Task: estimate the r2SCAN with HSE06 band edges result for C on N's site in beta-Ge3N4 (P63/m) (site 6h at 0.33 0.3 0.25).
Answer: number of unpaired electrons in the 0 charge state 1 and number of unpaired electrons in the -1 charge state 0.00

Q: What does r2SCAN+rVV10 give for Ra (110)/SrGa4 (101)?
A: The work of separation per unit area is 1.76 J/m2, the minimum atom–atom distance between film and substrate is 3.26 Å and the V_CPD is -2.15 eV.